The (100) surface of In5AsSb4 in I-4 (10.2 Å film) was studied in HISS+SOC (remark: doubtful: the cells may differ in a second way, such as a distortion that only some of them made, so their differences needn't come from the stated change), where its surface EA equals 3.9 eV.

Within r2SCAN, the (101) facet of Ag2GaAlS4 in I-4 (Ag termination above S, Ag, S and Ga, from the bulk band edges) is found to have a surface EA of 3.9 eV.